DFT results

ZnRu4La2Ge3 [P-4m2, no. 115]; r²SCAN+SOC; volume 18.6 Å³ per atom
Cu2TiSi [F-43m, no. 216]; DFT-HSE06 (remark: without LO-TO splitting); top optical phonon 311 cm⁻¹
ScK3P2 [Ibam, no. 72]; r²SCAN+rVV10; field gradient Vzz (Sc) -3.01 ×10²¹ V/m²; field gradient's asymmetry (Sc) 0.28; quadrupole coupling size (Sc) 16.0 MHz; highest NQR line (Sc) 3.40 MHz; field gradient Vzz (P) 2.08 ×10²¹ V/m²; field gradient's asymmetry (P) 0.10
Ta2RuPt [C2/m]; DFT-r2SCAN; field gradient Vzz (Ta) 8.59 ×10²¹ V/m²; field gradient's asymmetry (Ta) 0.69; quadrupole coupling size (Ta) 659 MHz; highest NQR line (Ta) 134 MHz; field gradient Vzz (Ru) 6.16 ×10²¹ V/m²